- BaCa2Zn2Ge2 (space group R-3m): r2SCAN heat of formation -0.5 eV/atom
- double perovskite Sr₂YBiO₆: r²SCAN+rVV10 heat of formation -2.7 eV/atom
- AgIn₂ (space group P4/mmm): SevenNet-l3i5 (machine-learned potential) heat of formation 0.0 eV/atom
- B4NP3 (space group P3m1): HSE06 (remark: doubtful: it includes the strain energy of another functional's geometry) heat of formation -0.3 eV/atom